We ran r2SCAN+rVV10 on Ca2GaBiP (No. 11) and found that its quadrupole coupling size (Bi) is 384 MHz, its highest NQR line (Bi) is 64.0 MHz, its field gradient Vzz (P) is 5.22 ×10²¹ V/m² and its field gradient's asymmetry (P) is 0.40.
We ran DFT-r2SCAN on Nb6As2S7 (Cm) and found that its formation energy is -1.1 eV per atom.
When a (10-10) slab of Zr6FeGa2 (No. 189) (top layer Zr, then Ga) is calculated with DFT-r2SCAN, the moment within spheres of topmost atoms (Fe) is 1.20 μB.
When CrFe4Pd (No. 216) is calculated with DFT-r2SCAN, the interband ε2 (3 eV) is 16 and the interband ε2 (5 eV) is 8.0.
When electrons in BaBiO2I (Cmcm) is calculated with HSE06 + spin-orbit coupling, the Seebeck coefficient at 600 K (doping 1e+18 per cm³) is -667 μV/K, the Seebeck coefficient at 600 K (doping 1e+19 per cm³) is -469 μV/K, the Seebeck coefficient at 600 K (doping 1e+20 per cm³) is -273 μV/K and the Seebeck coefficient at 600 K (doping 1e+21 per cm³) is -93 μV/K.
When C8H6FKO3 (No. 14) is calculated with r2SCAN+rVV10, the hole density of states mass is 7.1 m_e, the effective density of valence states at 300 K is 4.8e+20 per cm³ and the distance to the next valence band is 0.00 eV.
We ran DFT-r2SCAN on a (10-10) slab of 6H-Ba4Ta2O9 (No. 176) (top layer 2 Ba (out of Ba2Ta2), then 2 O, O, O, 2 Ta (out of Ba2Ta2) and 2 O, from the bulk band edges) and found that its surface electron affinity is -0.5 eV.
We ran DFT-r2SCAN on KAgPu2S4 (No. 63) and found that its hole mass (along c) is 2.1 m_e and its hole mass (along a) is 2.3 m_e.
We ran r2SCAN+rVV10 on K4PaPu3S8 (No. 166) and found that its plasma frequency is 0.28 eV, its rms Fermi velocity is 0.29 ×10⁵ m/s, its resistivity times mean free path is 247 ×10⁻¹⁶ Ω m², its lowest plasma frequency is 0.25 eV, its highest plasma frequency is 0.30 eV and its resistivity times mean free path along best axis is 220 ×10⁻¹⁶ Ω m².
We ran PET-OMat-S (machine-learned potential) on Ga5AlP4As2 (No. 156) (under uniaxial strain of -2% in the [11-20] direction) and found that its volume is 22 Å³ per atom.
When a (100) slab of Dy4MgAl3B16 (No. 25) is calculated with DFT-r2SCAN, the surface energy is 2.3 J/m².
We ran r2SCAN+rVV10 on BeRh2SiS6 (No. 14) (spin-paired calculation) and found that its volume is 17 Å³ per atom.
When Cs2USeBr5 (No. 107) is calculated with r2SCAN+U, the formation energy is -1.7 eV per atom.
We ran DFT-HSE06 on TlNiRuCl6 (No. 149) and found that its sizes of the largest moments within atomic spheres (Ni) is 1.68 μB and its sizes of the largest moments within atomic spheres (Ru) is 0.74 μB.
We ran r2SCAN+U on Rb2NaNpCl6 (No. 14) and found that its sizes of spin moments (with spin-orbit coupling, Np) is 3.57 μB and its net spin moment (with spin-orbit coupling) is 3.88 μB per formula unit.
When a 2D sheet of gallium selenide is calculated with HSEsol, the calculated widest gap near the Fermi level is 2.654 eV and the calculated gap between filled and empty levels is 2.654 eV.